Computed values

At the r²SCAN+rVV10 level, AlGaMgTe<sub>2</sub>Se<sub>2</sub> (C2, No. 5) shows a phonon entropy at 50 K of 39.2 J/(mol K), a phonon entropy at 100 K of 98.0 J/(mol K), a phonon entropy at 200 K of 189.0 J/(mol K), a phonon entropy at 298 K of 252.0 J/(mol K), a phonon entropy at 600 K of 369.6 J/(mol K) and a phonon entropy at 1000 K of 457.8 J/(mol K).
At the PBEsol+DMFT level, NiCu<sub>5</sub>Se<sub>8</sub> (F-43m, No. 216) shows an electronic specific-heat coefficient γ of 31.15 mJ/(mol K²).
According to DFT (r2SCAN), Ni<sub>9</sub>ZrCa<sub>2</sub> (R-3m, No. 166) has a hull distance of 49 meV/atom, a cohesive energy E<sub>c</sub> of 4.49 eV/atom, a DOS(E<sub>F</sub>) of 0.69 per eV per atom, a γ<sub>bare</sub> of 19.6 mJ/(mol K²) and a density of 7.08 g/cm^3.
According to PBEsol+DMFT, CoRh<sub>7</sub> (Fm-3m, No. 225) (remark: not the ground state) has an electronic specific-heat coefficient γ of 42.944 mJ/(mol K²).
According to DFT (r2SCAN), In<sub>4</sub>ScLa<sub>3</sub> (P4/mmm, No. 123) has a hull distance of 29 meV/atom, a cohesive energy E<sub>c</sub> of 3.78 eV/atom, a DOS(E<sub>F</sub>) of 0.56 per eV per atom, a γ<sub>bare</sub> of 10.56 mJ/(mol K²) and a density of 6.68 g/cm^3.
At the DFT (r2SCAN) level, Al<sub>3</sub>Ga<sub>2</sub>O<sub>8</sub> (C2/m, No. 12) shows a hull distance of 94 meV/atom, a cohesive energy E<sub>c</sub> of 5.63 eV/atom, a DOS(E<sub>F</sub>) of 0.25 per eV per atom, a γ<sub>bare</sub> of 7.7 mJ/(mol K²) and a density of 4.57 g/cm^3.
According to DFT (r2SCAN), Hf2PdZn3 (Fmmm) has a hull distance of 54 meV/atom, a cohesive energy E<sub>c</sub> of 3.92 eV/atom, a DOS(E<sub>F</sub>) of 0.73 per eV per atom, a γ<sub>bare</sub> of 10.32 mJ/(mol K²), a density of 11.02 g/cm^3 and a spin-orbit-corrected formation energy per atom of -0.380 eV/atom.
At the DFT (r2SCAN) level, Al<sub>4</sub>Zr<sub>9</sub>O<sub>3</sub> (P6<sub>3</sub>/mmc, No. 194) shows a hull distance of 12 meV/atom, a cohesive energy E<sub>c</sub> of 6.01 eV/atom, a DOS(E<sub>F</sub>) of 0.70 per eV per atom, a γ<sub>bare</sub> of 26.2 mJ/(mol K²) and a density of 5.99 g/cm^3.